Computed values

1. rutile HfO2 (space group P4_2/mnm, #136): r2SCAN+rVV10 volume of the unit cell (6 atoms) 74.88 Å³
2. CGd2O5 (space group Cmcm, #63): r2SCAN meta-GGA volume of the unit cell (32 atoms) 405.1 Å³
3. SeTi (space group P-6m2, #187): DFT (PBEsol) volume of the unit cell 33.04 Å³, number of formula units Z 1, volume per atom 16.52 Å³
4. Pb2HgS3 (space group C2/m): AM05 volume of the unit cell (Z = 2) 298.0 Å³, volume per atom 24.83 Å³
5. H6Hf2Te3Ti (space group Cm, #8): DFT (PBEsol) volume of the unit cell 307.4 Å³, number of formula units Z 2
6. AlO8Sc3Zn2 (space group R-3m, #166): DFT (PBEsol) volume of the unit cell (hexagonal axes) 471.5 Å³, number of atoms in the cell 42
7. BCRu6Sc2 (space group Fm-3m, #225): r2SCAN meta-GGA volume of the unit cell (40 atoms) 542.8 Å³
8. BaCa2FGaO4 (space group I4/mcm, #140): HSE06 hybrid DFT volume of the unit cell 494.2 Å³, number of formula units Z 4
9. Pb2CoSbO6 (space group Fm-3m): PET-OMat-S (machine-learned potential) volume of the unit cell 521.3 Å³, number of atoms in the cell 40, volume per atom 13.03 Å³
10. BrClPt (space group P2_1, #4): HSE06+D3 volume of the unit cell 140.1 Å³, number of formula units Z 2, volume per atom 23.35 Å³
11. CdF6Pt (space group R-3, #148): r2SCAN+rVV10 volume of the unit cell (hexagonal axes, 24 atoms) 318.9 Å³, volume per atom 13.29 Å³
12. Ca2CdTe5Zn2 (space group I-4m2, #119): HSE06 hybrid DFT volume of the unit cell 717.7 Å³, number of atoms in the cell 20
13. AlCuTiZn (space group Pmmm, #47): MS2 volume of the unit cell (4 atoms) 56.53 Å³, volume per atom 14.13 Å³
14. alpha-MoSi2: rVV10 volume of the unit cell 82.68 Å³, number of formula units Z 2
15. Hf3Si4C7 (space group R3m): r2SCAN meta-GGA volume of the unit cell (hexagonal axes, 42 atoms) 531.3 Å³
16. KBiSTe (space group R3m): PET-OMat-S+D3(BJ) (machine-learned potential) volume of the unit cell (hexagonal axes) 373.1 Å³, number of atoms in the cell 12